## MgY2S3 (P-3m1)
DFT-PBEsol results
cell volume V: 117.2 Å³
number of atoms in the cell: 6

## In4Pd4Sc3 (Immm, #71)
DFT (r2SCAN) results
cell volume V: 433.2 Å³
number of atoms in the cell: 22

## AlV3 (P4/mmm, #123)
WC results
cell volume V: 54.62 Å³
number of formula units Z: 1

## I2Sb (I4/mmm, #139)
PBE+D3(BJ) results
cell volume V (Z = 2): 193.5 Å³
volume per atom: 32.24 Å³

## ordered BaLaSi0.5Ge1.5 (Cm, #8)
MACE-MPA-0 (machine-learned potential) results
cell volume V: 478.6 Å³
number of atoms in the cell: 16

## ordered Hf0.5Zr0.25Ti0.25O2 (I-4, #82)
SevenNet-l3i5 (machine-learned potential) results
cell volume V: 268.5 Å³
number of atoms in the cell: 24

## BiNiO6Y2 (P21, #4)
r²SCAN+U+rVV10 results
cell volume V: 506.4 Å³
number of atoms in the cell: 40
volume per atom: 12.66 Å³

## Au2BaCdGa (I-4m2, #119)
DFT-PBEsol results
cell volume V: 238.2 Å³
number of atoms in the cell: 10

## calcite-type BInO3
DFT-PBE results
cell volume V (hexagonal axes, 30 atoms): 326.8 Å³
volume per atom: 10.89 Å³

## Hf4SnGe (P4/mcc)
SevenNet-0 (machine-learned potential) results
cell volume V (12 atoms): 253.1 Å³

## B5BeTi3 (Pmma, #51)
DFT (r2SCAN) results
cell volume V: 159.7 Å³
number of formula units Z: 2

## GePb (F-43m, #216)
DFT-PBE results
cell volume V (Z = 4): 267.8 Å³

## Rb2BaCdF6 (P21)
DFT (r2SCAN) results
cell volume V (20 atoms): 397.2 Å³

## Mn2N3Ti (I4/mmm, #139)
DFT (r2SCAN) results
cell volume V: 112.7 Å³
number of formula units Z: 2

## H4Hf4I4SeTe3 (R3m, #160)
rVV10 results
cell volume V (hexagonal axes, Z = 3): 1096 Å³
volume per atom: 22.83 Å³

## C12H12Cl4Cu2N6 (C2/c, #15)
r²SCAN+rVV10 results
cell volume V (144 atoms): 1639 Å³

## Al
SevenNet-l3i5 (machine-learned potential) results
cell volume V: 65.87 Å³
number of atoms in the cell: 4
volume per atom: 16.47 Å³

## Cu3Co4O7 (R3m)
DFT (r2SCAN) results
cell volume V (hexagonal axes): 418.7 Å³
number of formula units Z: 3

## CuHg2GaSe3S (P1)
vdW-DF-cx results
cell volume V: 199.0 Å³
number of formula units Z: 1

## As3Sc4Se (Cmmm, #65)
DFT (r2SCAN) results
cell volume V (Z = 2): 327.2 Å³

## Hf3Pd4Si4W (Pm, #6)
hybrid DFT (HSE06) results
cell volume V: 186.2 Å³
number of atoms in the cell: 12

## O13P2W3 (P21/c, #14)
r²SCAN+rVV10 results
cell volume V: 495.7 Å³
number of atoms in the cell: 36

## YCuMnGe2 (I-4m2)
DFT-PBEsol results
cell volume V: 166.3 Å³
number of atoms in the cell: 10

## ordered Hg0.2Zn0.8S0.8Te0.2 (R3m, #160)
PET-MAD-S 1.6 (machine-learned potential) results
cell volume V (hexagonal axes, 30 atoms): 674.9 Å³